DFT results

r2SCAN gives Br substituting for Se (site 2 of 2) in Y5SbSe4 in C2/m (1 in 20) an average DOS within approximately ±0.4 eV of the Fermi level of 0.475 states/eV per atom.
r2SCAN predicts that monoclinic Ti4CaSr3O12 in C2, #5 has a position of the hole polaron level relative to the valence band edge of 1.22 eV and an E_ST(h⁺) of 0.30 eV.
HSE06+BSE gives alpha-cristobalite GeO2 in P41212, #92 an E_b (lowest direct exciton) of 0.971 eV and a refractive index at 589 nm including excitonic effects of 1.731. In experiments on GeO2 (phase not stated), the refractive index is 1.708 (at 589 nm, 4-coordinate polymorph).
PBEsol predicts that tetragonal Hg2Ru6Ta11 in P4/nmm, #129 has a net spin moment of 0.00 μB per atom.
WC gives trigonal Ga3PAs2 in P3m1, #156 (+1.5% uniaxial strain along [0001], other dimensions held) a computed E_g^dir of 0.541 eV.
r²SCAN+U predicts that CaNiPd3O8 in R-3m has a net spin moment of 0.00 μB per atom.
PBEsol predicts that monoclinic Ga4InCu2 in C2/m, #12 (-3% biaxial strain in the (100) plane) (remark: doubtful) has a strain energy per atom of 10.90 meV atom⁻¹.
r2SCAN predicts that monoclinic GaCuMg2 in P21/m, #11 has a color coordinate L* of 86, a CIELAB red-green coordinate a* of 2, a CIELAB b* of -3 and a chroma C* of 3.
r²SCAN+rVV10 gives a (0001)-oriented surface of trigonal Bi2S3 in P-3m1, #164 a γ_surf of 0.14 J/m².
r²SCAN+U+rVV10 shifted to the HSE06 gap predicts that trigonal TlGeVI6 in P312, #149 has a computed offset of the absorption onset above the band gap of 0.27 eV, a lowest photon energy with direct absorption coefficient α_dir ≥ 10 μm⁻¹ of 0.78 eV, a linear absorption coefficient (direct transitions, 589 nm) of 4.5 per μm and an ideal solar cell efficiency for a 0.5 μm thick absorber with direct absorption only of 11.8 %.
r²SCAN+U gives trigonal MoAl2F9 in P-3m1, #164 an effective mass of holes in the a–b plane of 8.1 mₑ.
r²SCAN with spin–orbit coupling gives hole transport in orthorhombic AlAgTeSe in I212121, #24 a thermopower at 900 K for a doping level of 1e+18 cm⁻³ of 740 μV K⁻¹, a thermopower at 900 K for a doping level of 1e+19 cm⁻³ of 542 μV K⁻¹, a thermopower at 900 K for a doping level of 1e+20 cm⁻³ of 347 μV K⁻¹ and a thermopower at 900 K for a doping level of 1e+21 cm⁻³ of 169 μV K⁻¹.
r2SCAN predicts that monoclinic NiB4 in Cm, #8 has a shear modulus μ of 99.2 GPa, an E of 253 GPa, a Poisson's ratio of 0.28, a mass density of 4.49 g/cc, a bulk modulus −V(∂P/∂V) of 156 GPa and a universal anisotropy index A^U of 6.0.
r2SCAN predicts that monoclinic RuLa4Si in C2/c, #15 has a Drude plasma energy ħΩ_p of 2.13 eV, a v_F,rms of 2.71 ×10⁵ m/s, a resistivity–mean free path product (ρλ) of 31.7 ×10⁻¹⁶ Ω m², a minimum plasma frequency of 1.73 eV, a Drude plasma energy (maximum over directions) of 2.52 eV and a ρλ product along the best axis of 23.1 ×10⁻¹⁶ Ω m².
r²SCAN with spin–orbit coupling gives holes in Ba2GaHP4O14 in P-1 a maximum PF/τ at room temperature of 8.8 ×10¹⁰ W/(m K² s), a maximum PF/τ at 600 K of 10 ×10¹⁰ W/(m K² s) and a maximum PF/τ at 900 K of 10 ×10¹⁰ W/(m K² s).
r2SCAN gives cubic Au3Er3Sb4 in I-43d, #220 a F_vib(50 K) of 18 meV atom⁻¹, a F_vib(100 K) of 10 meV atom⁻¹, a F_vib(200 K) of -19 meV atom⁻¹, a F_vib(298 K) of -61 meV atom⁻¹, a F_vib(600 K) of -232 meV atom⁻¹ and a F_vib(1000 K) of -520 meV atom⁻¹.